Computed values

We ran spin-polarised G0W0 from r2SCAN on RbFeSiO4 (space group P63) (start: r²SCAN) and found that its r²SCAN-based G₀W₀ offset of the lowest unoccupied d level above the conduction band edge is 0.00 eV.